Computed values

Q: What does r2SCAN+rVV10 give for C7H3BrFNO3 (P21)?
A: The shear modulus is 7.5 GPa, the Young's modulus is 19.4 GPa, the Poisson ratio is 0.29, the density is 2.17 g/cm³, the hydrostatic bulk modulus is 14.3 GPa and the universal anisotropy index is 5.7.

Q: What does DFT-r2SCAN give for Rh (P63/mmc)?
A: The shear modulus is 143 GPa, the Young's modulus is 366 GPa, the Poisson ratio is 0.28, the density is 12.4 g/cm³, the hydrostatic bulk modulus is 283 GPa and the universal anisotropy index is 0.15.
Measurements on Rh (fcc, Fm-3m) find a shear modulus of 147.1 GPa, a Young's modulus of 379 GPa, a Poisson's ratio of 0.26 (293 K), a density of 12.39 g/cm³ (293 K) and a bulk modulus of 280 GPa (298 K, annealed).

Task: estimate the DFT-r2SCAN result for Hf6AgAu (P4/mmm).
Answer: shear modulus 55 GPa and Young's modulus 143 GPa

Task: estimate the DFT-r2SCAN result for Na5Ca2Al(PO4)4 (Cc).
Answer: shear modulus 32.5 GPa, Young's modulus 82.3 GPa, Poisson ratio 0.27, density 2.85 g/cm³, hydrostatic bulk modulus 57.8 GPa and universal anisotropy index 0.42